DFT results

[r2SCAN meta-GGA] Y2ZrIr4Ga3 in P-4m2: interband ε2 (0.5 eV) = 59, interband ε2 (0.75 eV) = 33, interband ε2 (1 eV) = 26, interband ε2 (1.25 eV) = 23, interband ε2 (1.5 eV) = 24, interband ε2 (2 eV) = 16
[r²SCAN+rVV10] CaLaTe2 in P63/mmc: interband ε2 (0.5 eV) = 0.13, interband ε2 (0.75 eV) = 7.0, interband ε2 (1 eV) = 16, interband ε2 (1.25 eV) = 6.3, interband ε2 (1.5 eV) = 9.6, interband ε2 (2 eV) = 1.8
[r2SCAN meta-GGA] Y2Rh3PdGe4 (yttrium rhodium palladium germanide) in P-4m2, tetragonal: interband ε2 (0.5 eV) = 77, interband ε2 (0.75 eV) = 59, interband ε2 (1 eV) = 42, interband ε2 (1.25 eV) = 27, interband ε2 (1.5 eV) = 20, interband ε2 (2 eV) = 12
[r2SCAN meta-GGA] NiRhPd in I4mm: interband ε2 (3 eV) = 12, interband ε2 (5 eV) = 5.0
[r2SCAN meta-GGA] Ti3AuO (titanium gold oxide) in Pm-3m, cubic: interband ε2 (3 eV) = 8.0, interband ε2 (5 eV) = 9.4
[r2SCAN meta-GGA] BaPd6In12 intermetallic in R-3m, rhombohedral: interband ε2 (3 eV) = 8.8, interband ε2 (5 eV) = 5.0
[r2SCAN meta-GGA] Sr2Pt3Al5 intermetallic in Ibam, orthorhombic: interband ε2 (3 eV) = 8.3, interband ε2 (5 eV) = 7.8
[r2SCAN meta-GGA] Y3S4 in Cmmm: interband ε2 (3 eV) = 0.60, interband ε2 (5 eV) = 3.7
[r2SCAN meta-GGA] Nb2Ru2Zn in Cmcm: interband ε2 (0.5 eV) = 53, interband ε2 (0.75 eV) = 49, interband ε2 (1 eV) = 35, interband ε2 (1.25 eV) = 33, interband ε2 (1.5 eV) = 31, interband ε2 (2 eV) = 33
[r2SCAN meta-GGA] MgZn4Ga4 intermetallic in I4/mmm, tetragonal: interband ε2 (0.5 eV) = 168, interband ε2 (0.75 eV) = 110, interband ε2 (1 eV) = 58, interband ε2 (1.25 eV) = 42, interband ε2 (1.5 eV) = 27, interband ε2 (2 eV) = 28
[r2SCAN meta-GGA] La3PtAg2 intermetallic in Cmmm, orthorhombic: interband ε2 (3 eV) = 7.6, interband ε2 (5 eV) = 7.3
[r2SCAN meta-GGA] Zr3Al3N (zirconium aluminum nitride) in Fd-3m, cubic: interband ε2 (3 eV) = 18, interband ε2 (5 eV) = 11